DFT results

| crystal | symmetry | system | theory | carrier drift mobility in the a direction at room temperature [cm²/(V s)] | drift mobility along the b axis at room temperature [cm²/(V s)] | carrier drift mobility in the c direction at room temperature [cm²/(V s)] |
|---|---|---|---|---|---|---|
| InAl2N3 | Cmc21 | electrons | PBEsol on HSE06 bands | 530 | 550 | 360 |